DFT results

According to r²SCAN, MgO3Pt in R3c has a unit-cell volume (hexagonal axes) of 315.0 Å³ and a number of atoms in the cell of 30.

At the r²SCAN level, Al6Sn5 in R-3c shows a unit-cell volume (hexagonal axes) of 1659 Å³, a number of formula units Z of 6 and a volume per atom of 25.14 Å³.

At the LDA level, RhW2 in Fd-3m shows a unit-cell volume of 374.1 Å³ and a number of formula units Z of 8.

At the vdW-DF3-opt1 level, CuNb7 in I4/mmm shows a unit-cell volume of 271.7 Å³ and a number of atoms in the cell of 16.

According to AM05, I2O6Zn in P2_1 (remark: doubtful: it relaxed to a cell whose proportions differ from the given one's by over 8%) has a unit-cell volume (18 atoms) of 248.6 Å³.

At the r²SCAN level, SrSnSe2 in P4/mmm shows a unit-cell volume of 117.3 Å³ and a number of atoms in the cell of 4.

According to PBE+D3(BJ), Bi5SbTe9 in Cm has a unit-cell volume of 995.1 Å³ and a number of formula units Z of 2.

At the PET-OMat-S (machine-learned potential) level, inverse Heusler Fe2CoSi in F-43m shows a unit-cell volume of 176.7 Å³ and a number of formula units Z of 4.

According to MACE-MPA-0 (machine-learned potential), AlOZr6 in R-3 has a unit-cell volume (hexagonal axes) of 470.5 Å³ and a number of atoms in the cell of 24.

At the r²SCAN level, EuF6Nb in P-1 shows a unit-cell volume (Z = 1) of 104.7 Å³.

At the r²SCAN level, TlBiO2 in Pm shows a unit-cell volume (4 atoms) of 81.76 Å³ and a volume per atom of 20.44 Å³.

According to PBE, Fe3Co2Ni in P4/mmm has a unit-cell volume (6 atoms) of 69.04 Å³ and a volume per atom of 11.51 Å³.

According to r²SCAN, Ba2HfO9SrTi2 in Cmmm has a unit-cell volume (Z = 2) of 393.0 Å³.

According to PBEsol, Ge5Si3Zr4 in Cm has a unit-cell volume of 412.8 Å³, a number of atoms in the cell of 24 and a volume per atom of 17.20 Å³.

At the PBEsol level, Sc3SnC in Pm-3m shows a unit-cell volume (5 atoms) of 89.97 Å³.

At the r²SCAN level, Zn4STe3 in R3m shows a unit-cell volume (hexagonal axes) of 630.2 Å³ and a number of formula units Z of 3.

At the PBEsol level, C4SiGe5 in Cm shows a unit-cell volume of 267.8 Å³ and a number of formula units Z of 2.

According to PET-OMAD-S (machine-learned potential), CdS2Se3Sn4 in R3m has a unit-cell volume (hexagonal axes, Z = 3) of 961.0 Å³.

According to PBEsol, PtReTi3 in I4mm has a unit-cell volume (10 atoms) of 151.6 Å³.

According to PBEsol, GeRh2SiSr in P4/nmm has a unit-cell volume (Z = 2) of 177.2 Å³.

At the r²SCAN level, AgNiO2 in C2/m shows a unit-cell volume of 90.72 Å³, a number of atoms in the cell of 8 and a volume per atom of 11.34 Å³.

According to r²SCAN, NaCl-type SnTe has a unit-cell volume of 259.4 Å³ and a number of atoms in the cell of 8.

According to r²SCAN, MgBe2Nb2S6 in Pm has a unit-cell volume of 185.4 Å³ and a number of atoms in the cell of 11.

According to PBEsol, InMgNiPt in F-43m has a unit-cell volume of 246.4 Å³ and a number of atoms in the cell of 16.